First-principles data

BEEF-vdW run on CaEuHN in R-3m, #166 finished: density = 5.01 g cm⁻³
GGA-PBE run on CoFeSc in Imma, #74 finished: density = 6.29 g cm⁻³, energy above the lowest-energy combination of other phases = -12 meV/atom, cohesive energy per atom = 5.01 eV per atom, DOS at the Fermi level = 0.88 per eV per atom
r2SCAN meta-GGA run on B3Fe5 in I4/mcm, #140 finished: density = 7.22 g cm⁻³, energy above the lowest-energy combination of other phases = 12 meV/atom, cohesive energy per atom = 5.48 eV per atom, DOS at the Fermi level = 0.46 per eV per atom
r2SCAN meta-GGA run on BGdRh2Si in I4mm, #107 finished: density = 9.01 g cm⁻³, energy above the lowest-energy combination of other phases = 63 meV/atom, cohesive energy per atom = 6.05 eV per atom, DOS at the Fermi level = 0.34 per eV per atom
r2SCAN meta-GGA run on LiN4Zr3 in R-3m, #166 finished: density = 5.61 g cm⁻³, cohesive energy per atom = 6.40 eV per atom, DOS at the Fermi level = 0.17 per eV per atom
r2SCAN+rVV10 run on KAg2AcTe4 in I4mm finished: density = 6.80 g cm⁻³, energy above the lowest-energy combination of other phases = 56 meV/atom, cohesive energy per atom = 3.52 eV per atom, DOS at the Fermi level = 0.13 per eV per atom
r2SCAN meta-GGA run on LuPt2Th in P21/m, #11 finished: density = 14.62 g cm⁻³, energy above the lowest-energy combination of other phases = -18 meV/atom, cohesive energy per atom = 6.77 eV per atom, DOS at the Fermi level = 0.50 per eV per atom
GGA-PBE run on scandium sesquioxide (Sc2O3) in Pbcn, #60 finished: density = 3.98 g cm⁻³, energy above the lowest-energy combination of other phases = 77 meV/atom, cohesive energy per atom = 6.99 eV per atom; vs lab value: Sc2O3 (Ia-3): cohesive energy = 7.07 eV per atom (heats of formation); Sc2O3 (cubic, Ia-3): density = 3.864 g/cm³ (298 K)